Q: What does r2SCAN+rVV10 give for CsAsO2 (Cc)?
A: The conventional cell volume is 357.0 Å³ and the number of formula units Z is 4.

Q: What does PET-OMAD-S (machine-learned potential) give for AgTa5 (C2/m)?
A: The volume of the conventional unit cell (12 atoms) is 210.7 Å³.

Q: What does PBEsol give for Ga3Y (Pm-3m)?
A: The cell volume V is 74.48 Å³, the number of atoms in the cell is 4 and the volume per atom is 18.62 Å³.

Task: estimate the r2SCAN result for AsB7P6 (C2).
Answer: volume of the conventional unit cell 334.3 Å³, number of atoms in the cell 28 and volume per atom 11.94 Å³

Task: estimate the vdW-DF-C09 result for CdTe2Zn (Cm).
Answer: unit cell volume (16 atoms) 493.4 Å³ and volume per atom 30.84 Å³

Task: estimate the HSE06 result for Ba2Bi2Mg (Ibam).
Answer: unit cell volume 793.1 Å³ and number of atoms in the cell 20

Task: estimate the r2SCAN+SOC result for Rh (R-3m).
Answer: cell volume (hexagonal axes, 9 atoms) 123.9 Å³

Task: estimate the MACE-MPA-0 (machine-learned potential) result for MnSe (Cmcm) (remark: doubtful).
Answer: unit cell volume 161.0 Å³, number of atoms in the cell 8 and volume per atom 20.13 Å³

Task: estimate the PET-OMat-S (machine-learned potential) result for CN3Nb2Ti2 (Imm2).
Answer: unit-cell volume 168.1 Å³, number of formula units Z 2 and volume per atom 10.51 Å³

Task: estimate the HSE06 result for BiIn4P3 (P-43m).
Answer: conventional cell volume 227.0 Å³ and number of atoms in the cell 8

Q: What does LDA give for Ga2Hf (Cmcm)?
A: The unit cell volume (Z = 4) is 204.1 Å³.

Q: What does r2SCAN give for Nb3Ta4 (R-3m)?
A: The volume of the conventional unit cell (hexagonal axes, Z = 3) is 378.4 Å³.